Computed values

| Compound | Symmetry | Theory | Remark | Result |
|---|---|---|---|---|
| PdSrO<sub>3</sub> | P6<sub>3</sub>/mmc, hexagonal | PET-MAD-S 1.6 (machine-learned potential) | - | unit-cell volume (Z = 2) 134.3 Å³ |
| GaSiSb | P-3m1, trigonal | r2SCAN meta-GGA | - | volume of the unit cell 154.5 Å³; number of atoms in the cell 6 |
| Al<sub>8</sub>CoFeMn<sub>2</sub> | I4/mmm, tetragonal | SOGGA | - | volume of the unit cell 305.2 Å³; number of atoms in the cell 24 |
| Ti<sub>5</sub>ZrN<sub>6</sub> | P4/mmm, tetragonal | PET-OMat-S (machine-learned potential) | - | unit cell volume 121.6 Å³; number of formula units Z 1 |
| B2 ScAl | Pm-3m | r2SCAN meta-GGA | - | unit cell volume (2 atoms) 38.26 Å³ |
| Ti2CaBaO6 | Cm | DFT (PBEsol) | doubtful: it relaxed to a cell whose proportions differ from the given one's by over 8% | unit-cell volume 242.7 Å³; number of formula units Z 2 |
| quaternary Heusler CoFeCrGe | F-43m, cubic | DFT (PBEsol) | - | unit cell volume 179.1 Å³; number of formula units Z 4 |
| MoTaNb<sub>2</sub> | Fm-3m, cubic | r2SCAN meta-GGA | - | unit cell volume 276.8 Å³; number of atoms in the cell 16 |
| Zn<sub>2</sub>SSe | P3m1, trigonal | SevenNet-l3i5 (machine-learned potential) | - | volume of the conventional unit cell 351.0 Å³; number of formula units Z 4 |
| LaMnGe3 | Pm-3m | DFT (PBE) | - | volume of the unit cell (5 atoms) 104.7 Å³; volume per atom 20.94 Å³ |
| Sc4RuCo | I422 | DFT (PBEsol) | - | conventional cell volume 222.9 Å³; number of formula units Z 2 |
| BaCaZr2O6 | Amm2 | PET-OMAD-S (machine-learned potential) | - | conventional cell volume 286.1 Å³; number of atoms in the cell 20 |
| In4AlAs2Sb3 | R3m | PET-OMAD-S (machine-learned potential) | - | volume of the unit cell (hexagonal axes) 926.7 Å³; number of atoms in the cell 30 |
| Ga<sub>3</sub>Ta | I4/mmm, tetragonal | PET-MAD-S 1.6 (machine-learned potential) | - | volume of the conventional unit cell 123.6 Å³; number of formula units Z 2; volume per atom 15.45 Å³ |
| Mg<sub>4</sub>P<sub>2</sub>Se | P4/mmm, tetragonal | DFT-LDA | - | cell volume (Z = 1) 144.1 Å³ |
| ZrInSbO<sub>6</sub> | P2<sub>1</sub>, monoclinic | r²SCAN+rVV10 | - | conventional cell volume (54 atoms) 645.8 Å³; volume per atom 11.96 Å³ |